Computed values

PBE0 predicts that the F–vacancy complex (F_O–V_O) in monoclinic hafnium oxide (P2₁/c) (remark: at or just beyond a band edge in HSE06) has a (2−/3−) charge transition level above the VBM of 6.21 eV and a (2−/3−) charge transition level below the CBM of 0.24 eV.
hybrid DFT (HSE06) predicts that a C atom occupying an O site in amorphous Al₄₀O₆₀ (mean over sites) (remark: this method failed its lab check; a learned potential made the glass) has a (2+/−) charge transition level above the VBM of 2.92 eV and a (2+/−) charge transition level below the CBM of 2.55 eV.
hybrid DFT (HSE06) predicts that an In vacancy in chalcopyrite silver indium telluride (remark: further charges may be stable) has a (−/3−) charge transition level above the VBM of 0.79 eV and a (−/3−) charge transition level below the CBM of 0.20 eV.
DD-RSH-CAM predicts that an O vacancy in niocalite NbCa₇Si₄O₁₇F (site 2a at 0.64 0.27 0.18) (remark: further charges may be stable) has a (2+/+) charge transition level above the VBM of 4.57 eV, a (2+/+) charge transition level below the CBM of 3.30 eV and a (+/0) charge transition level above the VBM of 5.75 eV.
r2SCAN with HSE06 band edges predicts that a K atom occupying a Ba lattice site in Sc₂BaSi₃O₁₀ (P2₁/m) (remark: further charges may be stable) has a (0/−) charge transition level above the VBM of 1.41 eV and a (0/−) charge transition level below the CBM of 5.42 eV.
hybrid DFT (HSE06) predicts that the As self-interstitial in SrAs₂O₆ (P3̄1m) has a (0/−) charge transition level above the VBM of 4.68 eV and a (0/−) charge transition level below the CBM of 0.91 eV.
hybrid DFT (HSE06) predicts that a S atom occupying a F lattice site in ZrCaNa₂Si₂O₇F₂ (P2₁/c) (site 4e at 0.37 0.13 0.99) (remark: further charges may be stable) has a (3+/+) charge transition level above the VBM of 1.61 eV, a (3+/+) charge transition level below the CBM of 5.13 eV, a (+/0) charge transition level above the VBM of 2.49 eV, a (+/0) charge transition level below the CBM of 4.25 eV, a (0/−) charge transition level above the VBM of 3.00 eV and a (0/−) charge transition level below the CBM of 3.74 eV.
hybrid DFT (HSE06) gives the B–B complex (B_C–B_C) in 3C-silicon carbide (remark: at or just beyond a band edge in HSE06) a (4+/+) charge transition level above the VBM of -0.01 eV and a (4+/+) charge transition level below the CBM of 2.24 eV.
hybrid DFT (HSE06) predicts that Ba on K's site in KLaS2 (R-3m) has a (+/0) charge transition level above the VBM of 3.42 eV and a (+/0) charge transition level below the CBM of 0.07 eV.
hybrid DFT (HSE06) gives a N atom occupying a Te lattice site in SnMgCu₂Te₄ (I4̄2m) a (0/−) charge transition level above the VBM of 0.06 eV and a (0/−) charge transition level below the CBM of 0.88 eV.
Experimentally, Ge (Fd-3m) has a defect level above the valence band of 0.23 eV (for Cu, interstitial Cu, deep donor, level H3, p-type, DLTS). r2SCAN with HSE06 band edges gives a Cu interstitial defect in 4H-germanium a (+/0) charge transition level above the VBM of 0.56 eV and a (+/0) charge transition level below the CBM of 0.01 eV.
hybrid DFT (HSE06) gives the Ag self-interstitial in chalcopyrite silver gallium selenide a (+/0) charge transition level above the VBM of 1.39 eV and a (+/0) charge transition level below the CBM of 0.01 eV.